{"compound": "Sc4NiAu2Zn", "space_group": "R-3m, #166", "method": "r2SCAN meta-GGA", "energy above hull [meV/atom]": 32, "cohesive energy [eV/atom]": 4.27, "states at Fermi level [per eV per atom]": 0.58, "unenhanced Sommerfeld coefficient [mJ/(mol K²)]": 10.96, "density [g/cm³]": 7.93, "formation energy with spin-orbit coupling [eV/atom]": -0.658}
{"compound": "YZrP2", "space_group": "R-3m", "method": "r2SCAN meta-GGA", "energy above hull [meV/atom]": 17, "cohesive energy [eV/atom]": 5.84, "states at Fermi level [per eV per atom]": 0.39, "unenhanced Sommerfeld coefficient [mJ/(mol K²)]": 3.68, "density [g/cm³]": 4.92}
{"compound": "Ba2AgAu4Si3", "space_group": "P-4m2", "method": "r2SCAN meta-GGA", "energy above hull [meV/atom]": 67, "cohesive energy [eV/atom]": 3.92, "states at Fermi level [per eV per atom]": 0.38, "unenhanced Sommerfeld coefficient [mJ/(mol K²)]": 8.9, "density [g/cm³]": 9.49, "formation energy with spin-orbit coupling [eV/atom]": -0.477}
{"compound": "C4H8Li2O8", "space_group": "P-1", "method": "r2SCAN+rVV10", "vibrational entropy (50 K) [J/(mol K)]": 18, "vibrational entropy (100 K) [J/(mol K)]": 62, "vibrational entropy (200 K) [J/(mol K)]": 154, "vibrational entropy (298 K) [J/(mol K)]": 240, "vibrational entropy (600 K) [J/(mol K)]": 455, "vibrational entropy (1000 K) [J/(mol K)]": 664}
{"compound": "Zr2Ni3Al5", "space_group": "Cmc21, #36", "method": "r2SCAN meta-GGA", "energy above hull [meV/atom]": 42, "cohesive energy [eV/atom]": 4.97, "states at Fermi level [per eV per atom]": 0.40, "unenhanced Sommerfeld coefficient [mJ/(mol K²)]": 9.4, "density [g/cm³]": 5.43}
{"compound": "rock salt RbI", "space_group": "Fm-3m, #225", "method": "DFT (PBEsol)", "mean linear thermal expansion coefficient at 300 K [10⁻⁶/K]": 41.41, "mean Grüneisen parameter at 300 K": 1.622, "heat capacity at constant pressure at 300 K [J/(mol K)]": 52.54, "entropy at 298.15 K [J/(mol K)]": 118.24, "experimental value": "linear thermal expansion coefficient 39 10⁻⁶/K (rocksalt, 293 K), Grüneisen parameter 1.51 (NaCl structure, 298 K, thermodynamic), heat capacity 52.5 J/(mol K) (B1, 298.15 K), standard entropy 118 J/(mol K) (cubic, 298 K)"}
{"compound": "V4CrMn", "space_group": "P4/mmm, #123", "method": "PBEsol+DMFT", "electronic heat capacity coefficient γ [mJ/(mol K²)]": 16.308}
{"compound": "Ba4Nb3O10", "space_group": "I4/mmm, #139", "method": "r2SCAN meta-GGA", "vibrational entropy (50 K) [J/(mol K)]": 31, "vibrational entropy (100 K) [J/(mol K)]": 110, "vibrational entropy (200 K) [J/(mol K)]": 269, "vibrational entropy (298 K) [J/(mol K)]": 398, "vibrational entropy (600 K) [J/(mol K)]": 665, "vibrational entropy (1000 K) [J/(mol K)]": 876}
{"compound": "Ba2Ir3ZnSn4", "space_group": "P-4m2", "method": "r2SCAN meta-GGA", "energy above hull [meV/atom]": 93, "cohesive energy [eV/atom]": 4.44, "states at Fermi level [per eV per atom]": 0.69, "unenhanced Sommerfeld coefficient [mJ/(mol K²)]": 16.3, "density [g/cm³]": 9.70, "formation energy with spin-orbit coupling [eV/atom]": -0.432}
{"compound": "K2MoS4", "space_group": "Pnma", "method": "r2SCAN+rVV10", "vibrational entropy (50 K) [J/(mol K)]": 42.7, "vibrational entropy (100 K) [J/(mol K)]": 105.7, "vibrational entropy (200 K) [J/(mol K)]": 195.3, "vibrational entropy (298 K) [J/(mol K)]": 256.2, "vibrational entropy (600 K) [J/(mol K)]": 371.7, "vibrational entropy (1000 K) [J/(mol K)]": 459.9}
{"compound": "MgAu2Sb", "space_group": "P4/mmm, #123", "method": "r2SCAN meta-GGA", "energy above hull [meV/atom]": 150, "cohesive energy [eV/atom]": 3.01, "states at Fermi level [per eV per atom]": 0.28, "unenhanced Sommerfeld coefficient [mJ/(mol K²)]": 2.60, "density [g/cm³]": 11.23, "formation energy with spin-orbit coupling [eV/atom]": -0.238}
{"compound": "PtCu4Ni2", "space_group": "P-1, #2", "method": "PBEsol+DMFT", "electronic heat capacity coefficient γ [mJ/(mol K²)]": 18.305}
{"compound": "Ca2MgSbO6", "space_group": "P21/c, #14", "method": "r2SCAN meta-GGA", "energy above hull [meV/atom]": 75, "cohesive energy [eV/atom]": 5.01, "states at Fermi level [per eV per atom]": 0.45, "unenhanced Sommerfeld coefficient [mJ/(mol K²)]": 10.6, "density [g/cm³]": 4.47, "formation energy with spin-orbit coupling [eV/atom]": -2.459}
{"compound": "CaNiIn6", "space_group": "P4/mmm, #123", "method": "r2SCAN meta-GGA", "energy above hull [meV/atom]": 43, "cohesive energy [eV/atom]": 2.90, "states at Fermi level [per eV per atom]": 0.32, "unenhanced Sommerfeld coefficient [mJ/(mol K²)]": 6.00, "density [g/cm³]": 6.74}
{"compound": "Ca6Ag2Al", "space_group": "Immm, #71", "method": "r2SCAN meta-GGA", "energy above hull [meV/atom]": 24, "cohesive energy [eV/atom]": 2.63, "states at Fermi level [per eV per atom]": 0.68, "unenhanced Sommerfeld coefficient [mJ/(mol K²)]": 14.49, "density [g/cm³]": 2.87}
{"compound": "Sc2Ni2Sn", "space_group": "P4/mbm, #127", "method": "r2SCAN meta-GGA", "specific heat at 300 K [J/(g K)]": 0.378, "electrons part of heat capacity [J/(mol K)]": 2.0}